Calculated properties

At the DFT-r2SCAN level, Ac₂ZnTiO₆ in #99 shows a computed band gap of 2.2 eV.
According to DFT-HSE06, Ag₃PuBr₇ in #8 has a computed band gap of 1.1 eV.
According to PBEsol+SOC, Ti₂Co₃Al in #123 has a computed band gap of 0.0 eV.
According to DFT-HSE06, rhombohedral Fe₂(SO₄)₃ has a computed band gap of 3.7 eV.
According to DFT-r2SCAN, Rb₂AuCl in #166 has a computed band gap of 3.1 eV.
At the DFT-HSE06 level, Ag₂HgGeTe₂Se₂ in #5 shows a computed band gap of 0.4 eV.
According to DFT-HSE06, CrP₂O₆ in #15 has a computed band gap of 3.4 eV.
At the DFT-HSE06 level, CsUSe3 in Pm-3m shows a computed band gap of 1.0 eV.
At the rVV10 level, C₆H₁₀INO₂ in #2 (pressure: 4 GPa) shows a computed band gap of 3.5 eV.
At the DFT-PBEsol level, fergusonite LuTaO₄ in #15 ((001) plane strained biaxially by +1%) shows a computed band gap of 4.0 eV.
At the DFT-HSE06 level, YTaGe in #129 shows a computed band gap of 0.0 eV.
According to r2SCAN+rVV10, Sn₅Te₄Se in #139 has a computed band gap of 0.0 eV.
According to r2SCAN+rVV10, RbAs₄O₆At in #191 has a computed band gap of 2.7 eV.
At the DFT-r2SCAN level, SnNbS2 in P-6m2 shows a computed band gap of 0.0 eV.
According to DFT-r2SCAN, LiWRu₂ in #225 has a computed band gap of 0.0 eV.
According to DFT-HSE06, Sr₂N₃H in #109 has a computed band gap of 1.5 eV.